r2SCAN+U predicts that tetragonal PbVO₃ (remark: without scattering by spins) has a r2SCAN+U phonon thermal conductivity in the a direction at 300 K from Boltzmann transport theory of 13.13 W/m·K, a lattice thermal conductivity along the b axis at 300 K (BTE, r2SCAN+U) of 13.13 W/m·K, a lattice thermal conductivity along the c axis at 300 K (BTE, r2SCAN+U) of 7.83 W/m·K, a phonon thermal conductivity κph in the direction where it is highest, from the Boltzmann equation with r2SCAN+U at 300 K of 13.13 W/m·K and a r2SCAN+U BTE mean phonon thermal conductivity at 300 K neglecting phonon-isotope scattering of 11.40 W/m·K.